Formula, Symmetry, Theory, Result
Sr₃Cu₂FeO₉, P3̄m1, r²SCAN, field gradient Vzz (Cu) -0.54 ×10²¹ V/m²; field gradient's asymmetry (Cu) 0.00; quadrupole coupling size (Cu) 2.88 MHz; highest NQR line (Cu) 1.44 MHz; field gradient Vzz (Fe) -0.06 ×10²¹ V/m²; field gradient's asymmetry (Fe) 0.00
Ti₄AgIn, Cmmm, r²SCAN, elastic constant (C11) 132 GPa; elastic constant (C12) 74.8 GPa; elastic constant (C13) 123 GPa; elastic constant (C22) 176 GPa; elastic constant (C23) 74.9 GPa; elastic constant (C33) 131 GPa